r2SCAN meta-GGA run on PaBe₁₃ (space group Fm3̄c) finished: nearest neighbours (Be–Be) = 2.14 Å, nearest neighbours (Pa–Be) = 3.00 Å
r2SCAN+rVV10 run on K2ZrSnTe4 (space group P2/m) finished: nearest neighbours (Zr–Te) = 2.91 Å, nearest neighbours (Sn–Te) = 3.11 Å, nearest neighbours (K–Te) = 3.40 Å
r2SCAN meta-GGA run on Ca₃AgO (space group Pm3̄m) finished: nearest neighbours (Ca–O) = 2.40 Å, nearest neighbours (Ca–Ag) = 3.40 Å
r2SCAN meta-GGA run on Mn₄Ni₅Zn (space group P4/mmm) finished: nearest neighbours (Ni–Zn) = 2.49 Å, nearest neighbours (Mn–Ni) = 2.50 Å
r2SCAN meta-GGA run on CrMnGaC (space group P3̄m1) finished: nearest neighbours (Cr–C) = 1.99 Å, nearest neighbours (Mn–C) = 2.00 Å, nearest neighbours (Mn–Ga) = 2.63 Å
r2SCAN meta-GGA run on Mg₄SnN₄ (space group P1̄) finished: nearest neighbours (Sn–N) = 2.02 Å, nearest neighbours (Mg–N) = 2.05 Å
r2SCAN meta-GGA run on ZrAuZn (space group P-6m2) finished: nearest neighbours (Au–Zn) = 2.61 Å, nearest neighbours (Zr–Zr) = 2.99 Å
r2SCAN meta-GGA run on Hf₄CoNiAs₂ (space group Pm) finished: nearest neighbours (Ni–As) = 2.40 Å, nearest neighbours (Co–As) = 2.44 Å, nearest neighbours (Hf–Co) = 2.61 Å, nearest neighbours (Hf–Ni) = 2.66 Å
r2SCAN meta-GGA run on HfZrZn₃ (space group Cmcm) finished: nearest neighbours (Zn–Zn) = 2.43 Å, nearest neighbours (Hf–Zn) = 2.86 Å, nearest neighbours (Zr–Zn) = 2.92 Å
r2SCAN+rVV10 run on Li₂Mg(SeO₃)₂ (space group P3̄) finished: nearest neighbours (Se–O) = 1.70 Å, nearest neighbours (Li–O) = 1.91 Å, nearest neighbours (Mg–O) = 2.09 Å
r2SCAN+rVV10 run on Sr₃BiTe₄ (space group I4/mmm) finished: nearest neighbours (Bi–Te) = 3.20 Å, nearest neighbours (Sr–Te) = 3.28 Å
r2SCAN+rVV10 run on KNbBr₆ (space group C2/c) finished: nearest neighbours (Nb–Br) = 2.51 Å, nearest neighbours (K–Br) = 3.32 Å
r2SCAN meta-GGA run on Ti₃Ag (space group P4/nmm) finished: nearest neighbours (Ti–Ti) = 2.84 Å, nearest neighbours (Ag–Ag) = 2.89 Å
r2SCAN meta-GGA run on ScCoPtGa (space group F4̄3m) finished: nearest neighbours (Co–Ga) = 2.69 Å, nearest neighbours (Sc–Co) = 2.69 Å, nearest neighbours (Sc–Pt) = 2.69 Å
r2SCAN meta-GGA run on Ag₂CuAsO₄ (space group P1) finished: nearest neighbours (As–O) = 1.69 Å, nearest neighbours (Cu–O) = 1.90 Å, nearest neighbours (Ag–O) = 2.35 Å
r2SCAN+U run on Fe₄(PO₄)₃ (space group C2/c) finished: nearest neighbours (P–O) = 1.50 Å, nearest neighbours (Fe–O) = 1.95 Å
r2SCAN meta-GGA run on TaMnP (space group P21/m) finished: nearest neighbours (Mn–P) = 2.31 Å, nearest neighbours (Ta–P) = 2.56 Å
r2SCAN meta-GGA run on RbNaIn₄ (space group P6/mmm) finished: nearest neighbours (In–In) = 2.91 Å, nearest neighbours (Na–In) = 3.35 Å, nearest neighbours (Rb–In) = 3.98 Å
r2SCAN+rVV10 run on Ba₈As₃PCl₄ (space group R3̄m) finished: nearest neighbours (Ba–P) = 3.19 Å, nearest neighbours (Ba–As) = 3.22 Å, nearest neighbours (Ba–Cl) = 3.37 Å
r2SCAN meta-GGA run on ScW₂Al₄ (space group I4/mmm) finished: nearest neighbours (Al–Al) = 2.59 Å, nearest neighbours (W–W) = 2.64 Å, nearest neighbours (Sc–Al) = 2.84 Å
r2SCAN+rVV10 run on Cs₂PtCl₄ (space group P4/mmm) finished: nearest neighbours (Pt–Cl) = 2.32 Å, nearest neighbours (Cs–Cl) = 3.49 Å
r2SCAN meta-GGA run on Cu₁₅Au₄Ge (space group P4/mmm) finished: nearest neighbours (Cu–Cu) = 2.57 Å, nearest neighbours (Cu–Ge) = 2.57 Å, nearest neighbours (Cu–Au) = 2.63 Å
r2SCAN+U+rVV10 run on NaNpVCl₆ (space group P3̄1c) finished: nearest neighbours (V–Cl) = 2.50 Å, nearest neighbours (Np–Cl) = 2.74 Å, nearest neighbours (Na–Cl) = 2.79 Å
r2SCAN meta-GGA run on ZrTiSi (space group P4/nmm) finished: nearest neighbours (Ti–Si) = 2.69 Å, nearest neighbours (Zr–Si) = 2.79 Å
r2SCAN meta-GGA run on Ti2Co4GaAl (space group P4/mmm) finished: nearest neighbours (Co–Al) = 2.51 Å, nearest neighbours (Ti–Co) = 2.51 Å, nearest neighbours (Co–Ga) = 2.52 Å
r2SCAN meta-GGA run on Cs₃NaTl₂F₉ (space group P3̄m1) finished: nearest neighbours (Tl–F) = 2.22 Å, nearest neighbours (Na–F) = 2.32 Å, nearest neighbours (Cs–F) = 3.17 Å
r2SCAN meta-GGA run on YHfNi (space group P4/nmm) finished: nearest neighbours (Hf–Ni) = 2.57 Å, nearest neighbours (Y–Ni) = 2.69 Å
r2SCAN meta-GGA run on EuEr2S4 (space group Pnma) finished: nearest neighbours (Er–S) = 2.65 Å, nearest neighbours (Eu–S) = 3.03 Å
r2SCAN meta-GGA run on La₄PdAgAu₂ (space group R3̄m) finished: nearest neighbours (La–Pd) = 3.12 Å, nearest neighbours (La–Au) = 3.16 Å, nearest neighbours (La–Ag) = 3.30 Å
r2SCAN meta-GGA run on Ca3Pd8Ag (space group R3m) finished: nearest neighbours (Pd–Pd) = 2.67 Å, nearest neighbours (Ca–Pd) = 3.02 Å, nearest neighbours (Pd–Ag) = 3.04 Å
r2SCAN meta-GGA run on Ag5Sb4 (space group I4/mmm) finished: nearest neighbours (Ag–Sb) = 2.84 Å
r2SCAN meta-GGA run on MnAu₇ (space group I4/mmm) finished: nearest neighbours (Au–Au) = 2.86 Å, nearest neighbours (Mn–Au) = 2.86 Å